At the DFT (PBEsol) level, LaCaAuAg (space group F-43m) shows a cell volume V of 394.7 Å³ and a number of formula units Z of 4.
At the r2SCAN+rVV10 level, Si3C5 (space group P-43m) shows a volume of the unit cell of 73.12 Å³ and a number of atoms in the cell of 8.
According to r2SCAN meta-GGA, Ti4Pb2C2O (space group P-3m1) has a unit cell volume of 136.7 Å³ and a number of formula units Z of 1.
According to r2SCAN meta-GGA, Y2CuGa8 (space group P4/mmm) has a cell volume (Z = 1) of 201.7 Å³ and a volume per atom of 18.33 Å³.